First-principles data

lanthanum arsenide (LaAs3) (space group #12)
functional: r²SCAN
field gradient Vzz (La): -3.38 ×10²¹ V/m²
field gradient's asymmetry (La): 0.76
quadrupole coupling size (La): 16.9 MHz
highest NQR line (La): 3.39 MHz

barium magnesium germanide (BaMg2Ge2) (space group #139), p-type carriers
functional: r2SCAN with spin–orbit coupling
remark: The undoped crystal's own electrons and holes change the coefficient by 10 μV/K or more up to 10²⁰ per cm³ at 300 K, up to 10²¹ at 600 K and up to 10²¹ at 900 K, and the second set's often at heavier doping and lower temperature too. Those values, of which some even have their sign reversed, hang on the overlap, and on giving electrons and holes the same relaxation time. r2SCAN can close a real gap. HSE06 gives these bands no gap
Seebeck coefficient at 300 K (doping 1e+18 per cm³): -1 μV/K
Seebeck coefficient at 300 K (doping 1e+19 per cm³): -1 μV/K
Seebeck coefficient at 300 K (doping 1e+20 per cm³): 1 μV/K
Seebeck coefficient at 300 K (doping 1e+21 per cm³): 10 μV/K

Ca3Ag2Au9 (space group Immm)
functional: r²SCAN
resistivity times mean free path along worst axis: 30.1 ×10⁻¹⁶ Ω m²

copper zinc telluride (CuZn3Te4) (space group #215)
functional: GGA-PBEsol
bulk modulus: 53 GPa

lutetium manganese selenide (Lu2MnSe4) (space group #141), Zr dopant on a Lu site, 1 out of 8
functional: GGA-PBEsol
remark: doubtful: the moment doesn't fit the electron count, so bands are partly filled on this k-mesh
net spin moment of the cell: 19.22 μB
largest spin moment on one atom: 4.204 μB

cesium neptunium fluoride (Cs2NpF6) (space group #164)
functional: r²SCAN
energy above hull: 0.0 meV/atom
cohesive energy: 4.84 eV/atom
density: 5.46 g/cm³
formation energy with spin-orbit coupling: -3.622 eV/atom

SrYAgSe2S (space group #63), mobile electrons
functional: HSE06 with spin–orbit coupling
Seebeck coefficient at 900 K (doping 1e+18 per cm³): -594 μV/K
Seebeck coefficient at 900 K (doping 1e+19 per cm³): -396 μV/K
Seebeck coefficient at 900 K (doping 1e+20 per cm³): -210 μV/K
Seebeck coefficient at 900 K (doping 1e+21 per cm³): -74 μV/K

Sr6Co(CN2)2N3 (space group P21212)
functional: r²SCAN
largest spin moment within a sphere: 1.59 μB
best other order less best altermagnet: -8.3 meV per magnetic atom

Zr4CuGa3 (space group Pmm2)
functional: r²SCAN
elastic constant (C44): 65.1 GPa
elastic constant (C55): 65.4 GPa
elastic constant (C66): 123 GPa

europium aluminum germanide (EuAl2Ge2) (space group #164)
functional: r²SCAN
electrons per atom (filled shells, Ge 4s): 1.2
band centre from the Fermi level (filled shells, Ge 4s): -8.94 eV
electrons per atom (filled shells, Ge 4p): 3.1
band centre from the Fermi level (filled shells, Ge 4p): -2.98 eV

LiBi(BO3)2 (space group #148)
functional: r²SCAN
mean Bader basin volume (Li): 3.3 Å³
mean Bader basin volume (Bi): 12.3 Å³
mean Bader basin volume (B): 1.5 Å³
mean Bader basin volume (O): 13.9 Å³

Li2AgTcCl8 (space group C2/m)
functional: r²SCAN
electron mass (along b): 0.61 m_e
electron mass (along c): 2.9 m_e

HfV2WO10 (space group P4), at 10 GPa
functional: AM05
remark: doubtful
hole mass (harmonic mean over directions): 0.571 m_e

BaSrPd2 (space group Amm2)
functional: r²SCAN
permittivity at 633 nm (ε1): 1.6
permittivity at 633 nm (ε2): 9.8

V7O8 (space group I-42m), element: Li
functional: r²SCAN
mean binding energy of Li in the voids: 1.58 eV
mean voltage on filling with Li: 1.58 V
swelling on filling with Li: 1.7 %
energy above rivals once filled with Li: 24 meV per atom
largest strain on filling it with Li: 0.90 %

Zr-Ta compound Zr8Ta (space group #139)
functional: r²SCAN
states at Fermi level with spin-orbit coupling: 1.44 per eV per atom
cohesive energy with spin-orbit coupling: 5.68 eV/atom